We ran SevenNet-l3i5 (machine-learned potential) on VNiGe (Pnma, No. 62) and found that its cell volume (12 atoms) is 158.0 Å³ and its volume per atom is 13.17 Å³.
When ZrNiGe2 (P4/nmm, No. 129) is calculated with r2SCAN+rVV10, the cell volume is 128.0 Å³ and the number of formula units Z is 2.
When Co6RhPt (P-6m2, No. 187) is calculated with DFT (r2SCAN), the cell volume is 94.56 Å³, the number of formula units Z is 1 and the volume per atom is 11.82 Å³.
When double perovskite Ba2MgWO6 (Fm-3m, No. 225) is calculated with hybrid DFT (HSE06), the cell volume (Z = 4) is 531.6 Å³.
We ran DFT (LDA) on Al3BSb2As2 (Amm2, No. 38) and found that its cell volume (16 atoms) is 363.5 Å³.
When Hf3AlB4 (P-6m2) is calculated with DFT (r2SCAN), the cell volume is 99.04 Å³ and the number of formula units Z is 1.
When TiZrSe4 (P-3m1, No. 164) is calculated with rev-vdW-DF2, the cell volume is 141.7 Å³ and the number of atoms in the cell is 6.
We ran DFT (r2SCAN) on CaCo2 (Fd-3m, No. 227) and found that its cell volume (24 atoms) is 374.6 Å³ and its volume per atom is 15.61 Å³.
When LiCdSn4 (P4/mmm, No. 123) is calculated with DFT (r2SCAN), the cell volume (12 atoms) is 295.4 Å³ and the volume per atom is 24.62 Å³.
When LaZn5 (P6/mmm, No. 191) is calculated with PET-OMAD-S (machine-learned potential), the cell volume (Z = 1) is 104.1 Å³.
We ran DFT (r2SCAN) on Cr2InB2 (Cmmm, No. 65) and found that its cell volume (Z = 2) is 107.0 Å³.
When Ti6NbRh5 (Immm) is calculated with DFT (r2SCAN), the cell volume (Z = 2) is 359.5 Å³.
When LaScNi2Sn2 (P-3m1, No. 164) is calculated with DFT (r2SCAN), the cell volume is 125.6 Å³, the number of atoms in the cell is 6 and the volume per atom is 20.94 Å³.
We ran DFT (r2SCAN) on ZnSO4·H2O (C2/c, No. 15) and found that its cell volume is 354.2 Å³, its number of atoms in the cell is 36 and its volume per atom is 9.840 Å³.
We ran PBE+D3(BJ) on Al2S3 (Cc) and found that its cell volume is 414.4 Å³ and its number of formula units Z is 4.
When ScSbTe3 (P2/m, No. 10) is calculated with MACE-MPA-0+D3(BJ) (machine-learned potential), the cell volume is 305.0 Å³ and the number of atoms in the cell is 10.